First-principles data

LiCu₄Sb (F4̄3m) by r2SCAN => total magnetic moment 0.00 μB per formula unit
Ba₂GdInTe₅ (Cmc2₁) by r²SCAN+rVV10 (remark: in its own antiferromagnetic order) => total magnetic moment 0.00 μB per formula unit